Simulation summary

[r2SCAN] CaNiIn₅ (P4/mmm, no. 123): electronic density of states at the Fermi level N(EF) = 0.36 per eV per atom
[r2SCAN] Sc4Ti2Sn3C3 (C2/c): electronic density of states at the Fermi level N(EF) = 0.33 per eV per atom
[r2SCAN] CoPt₂S₄ (Imma, no. 74): electronic density of states at the Fermi level N(EF) = 0.43 per eV per atom
[r2SCAN+rVV10] Ba2CuAsP (Cmc21): electronic density of states at the Fermi level N(EF) = 0.52 per eV per atom
[r2SCAN] ZrNbGe (I4/mmm, no. 139): electronic density of states at the Fermi level N(EF) = 0.45 per eV per atom
[r2SCAN] SrCaCuSi₃ (Fmmm, no. 69): electronic density of states at the Fermi level N(EF) = 0.14 per eV per atom
[r2SCAN] CaMnAl₄ (Pmma, no. 51): electronic density of states at the Fermi level N(EF) = 0.39 per eV per atom
[r2SCAN] FePd₈Au₃ (P-1, no. 2): electronic density of states at the Fermi level N(EF) = 0.57 per eV per atom
[r2SCAN] CaCuZn (Pnma, no. 62): electronic density of states at the Fermi level N(EF) = 0.54 per eV per atom
[r2SCAN] Pd₃Cu₂Ag₃ (Immm, no. 71): electronic density of states at the Fermi level N(EF) = 0.23 per eV per atom
[r2SCAN] Ta₂CrCo₃ (R-3m, no. 166): electronic density of states at the Fermi level N(EF) = 0.82 per eV per atom
[r2SCAN] Sr₂Zn₃Ga₄Al (P-4m2, no. 115): electronic density of states at the Fermi level N(EF) = 0.30 per eV per atom
[r2SCAN+rVV10] Ca₂SnBi₆ (C2/m, no. 12): electronic density of states at the Fermi level N(EF) = 0.39 per eV per atom
[r2SCAN] La₃Cu₄Ge₄ (Immm, no. 71): electronic density of states at the Fermi level N(EF) = 0.27 per eV per atom
[r2SCAN] MgZnIn₂ (P4/mmm, no. 123): electronic density of states at the Fermi level N(EF) = 0.34 per eV per atom
[r2SCAN] Hf₄VSn₃ (I4/mcm, no. 140): electronic density of states at the Fermi level N(EF) = 0.52 per eV per atom